First-principles data

r2SCAN meta-GGA predicts that ordered In₀.₂₅Ga₀.₆₂₅Al₀.₁₂₅ (P1̄) has an absorption of a small sphere in water (400 to 700 nm) of 4.7 μm²/μm³ and an absorption of a small sphere in water (700 to 1350 nm) of 1.7 μm²/μm³. r2SCAN meta-GGA gives LaMg₄Ag₅ (P4/mmm) an absorption of a small sphere in water (400 to 700 nm) of 16 μm²/μm³ and an absorption of a small sphere in water (700 to 1350 nm) of 3.2 μm²/μm³. r2SCAN meta-GGA predicts that AgGaSn (Imm2) has an absorption of a small sphere in water (400 to 700 nm) of 12 μm²/μm³ and an absorption of a small sphere in water (700 to 1350 nm) of 3.0 μm²/μm³. r2SCAN meta-GGA predicts that Mg₂Cu₃In (P6₃/mmc) has an absorption of a small sphere in water (400 to 700 nm) of 14 μm²/μm³ and an absorption of a small sphere in water (700 to 1350 nm) of 3.5 μm²/μm³. r2SCAN meta-GGA predicts that ordered Mg₂.₅Zn₂.₅Rh (C2/m) has an absorption of a small sphere in water (400 to 700 nm) of 17 μm²/μm³ and an absorption of a small sphere in water (700 to 1350 nm) of 5.7 μm²/μm³. r2SCAN meta-GGA predicts that TiPd₄Al₅ (P4/mmm) has an absorption of a small sphere in water (400 to 700 nm) of 26 μm²/μm³ and an absorption of a small sphere in water (700 to 1350 nm) of 5.1 μm²/μm³.